Simulation summary

* MgZrZnAl (Pmmm): DFT-r2SCAN PDOS(EF) of zirconium 4d orbitals per eV per atom of Zr 0.96, PDOS(EF) of zinc 3d orbitals per eV per atom of Zn 0.010, PDOS(EF) of aluminum 3p orbitals per eV per atom of Al 0.16
* NiCu4Sn (Pmmn): DFT-r2SCAN PDOS(EF) of nickel 3d orbitals per eV per atom of Ni 0.80, PDOS(EF) of copper 3d orbitals per eV per atom of Cu 0.12, PDOS(EF) of tin 5s orbitals per eV per atom of Sn 0.086, PDOS(EF) of tin 5p orbitals per eV per atom of Sn 0.54